HISS gives Pd2Pt3Ni2 (I4mm) (remark: another spin order may be lower) a net magnetic moment of 3.98 μB/formula unit.
MS-PBEl predicts that MnIn12 (Im-3) (remark: other calculations of this phase find no net moment) has a net magnetic moment of 3.97 μB per formula unit.
PBEsol+SOC gives Cs4IrS4 (#12) (remark: not the ground state) a magnetic moment per formula unit of 2.78 μB.
r²SCAN gives Ca6PtI10 (#164) a total spin moment per formula unit of 0.00 μB.